{"compound": "BiO8Si2Zr", "space_group": "I-4m2", "method": "r²SCAN", "Bi-6s N(E_F) per eV per Bi atom": 0.72, "Bi-6p N(E_F) per eV per Bi atom": 0.014, "Zr-4d N(E_F) per eV per Zr atom": 0.012, "Si-3p N(E_F) per eV per Si atom": 0.015, "O-2p N(E_F) per eV per O atom": 0.20}
{"compound": "Mg-Zr-Cr compound MgZrCr", "space_group": "P4/nmm", "method": "r²SCAN", "Zr-4d N(E_F) per eV per Zr atom": 0.68, "Cr-3d N(E_F) per eV per Cr atom": 0.32}